When platinum zinc germanide (PtZnGe) (space group P4<sub>2</sub>/mmc, No. 131) is calculated with r²SCAN, the magnetic moment is 0.00 μ_B/atom.
When intermetallic Sc<sub>3</sub>TcOs<sub>4</sub> (space group Im-3m, No. 229) is calculated with PBEsol, the magnetic moment is 0.00 μ_B/atom.
We ran PBEsol on rhombohedral BaTiO<sub>3</sub> (space group R3m, No. 160) and found that its magnetic moment is 0.00 μ_B/atom.
When Rb2Ba2V3F12 (space group R-3m) is calculated with r2SCAN+U (remark: the magnetic order is undecided), the magnetic moment is 0.16 μ_B/atom.
We ran r2SCAN+U on cesium vanadium oxide (Cs<sub>3</sub>V<sub>7</sub>O<sub>16</sub>) (space group Cm, No. 8) (remark: the magnetic order is undecided) and found that its magnetic moment is 0.23 μ_B/atom.
We ran r²SCAN on cobalt nickel silicide (Co<sub>2</sub>NiSi<sub>6</sub>) (space group P-3m1, No. 164) and found that its magnetic moment is 0.00 μ_B/atom.
We ran HSEsol on AgI (space group P3m1) and found that its magnetic moment is 0.00 μ_B/atom.
We ran r2SCAN+U on Na3Fe5O9 (space group P21) and found that its magnetic moment is 0.00 μ_B/atom.
When intermetallic CeLu<sub>2</sub>Sc<sub>2</sub>Al<sub>5</sub> (space group R-3m, No. 166) is calculated with r²SCAN, the magnetic moment is 0.00 μ_B/atom.
When Pt3Ga (space group Cmcm) is calculated with r²SCAN, the magnetic moment is 0.00 μ_B/atom.
When LaMgNSe (space group P3m1, No. 156) is calculated with r²SCAN, the magnetic moment is 0.00 μ_B/atom.
We ran PBE on lithium magnesium nickel oxide (LiMgNi<sub>2</sub>O<sub>4</sub>) (space group Imma, No. 74) and found that its magnetic moment is 0.38 μ_B/atom.
When magnesium palladium arsenide (MgPdAs) (space group I4/mmm, No. 139) is calculated with r²SCAN, the magnetic moment is 0.00 μ_B/atom.
We ran r²SCAN on silver gadolinium indium oxide (Ag<sub>5</sub>Gd<sub>2</sub>In<sub>3</sub>O<sub>10</sub>) (space group R-3m, No. 166) and found that its magnetic moment is 0.00 μ_B/atom.
We ran r²SCAN on Rb3Au2Br (space group Cmmm) and found that its magnetic moment is 0.00 μ_B/atom.
When intermetallic MnFe<sub>4</sub>Co<sub>5</sub> (space group C2/m, No. 12) is calculated with r²SCAN, the magnetic moment is 2.38 μ_B/atom.
When LiYbAs (space group Pnma) is calculated with r²SCAN, the magnetic moment is 0.00 μ_B/atom.
We ran r²SCAN on calcium cadmium oxide (CaCdO<sub>2</sub>) (space group I4<sub>1</sub>/amd, No. 141) and found that its magnetic moment is 0.00 μ_B/atom.
When FeNiP (space group P21/m) is calculated with r²SCAN, the magnetic moment is 0.00 μ_B/atom.
When thorium vanadium oxide (ThV<sub>2</sub>O<sub>7</sub>) (space group P6<sub>3</sub>/mmc, No. 194) is calculated with r²SCAN, the magnetic moment is 0.00 μ_B/atom.
When La<sub>2</sub>PdH<sub>3</sub>O<sub>2</sub> (space group C2/m, No. 12) is calculated with r²SCAN, the magnetic moment is 0.00 μ_B/atom.
We ran PBE on EuMgPd2 (space group P63/mmc) and found that its magnetic moment is 0.00 μ_B/atom.
When strontium magnesium zinc phosphide (SrMgZnP<sub>2</sub>) (space group P3m1, No. 156) is calculated with r2SCAN+rVV10, the magnetic moment is 0.00 μ_B/atom.
When Y<sub>2</sub>O<sub>2</sub>Se (space group P-3m1, No. 164) is calculated with HSE06+D3, the magnetic moment is 0.00 μ_B/atom.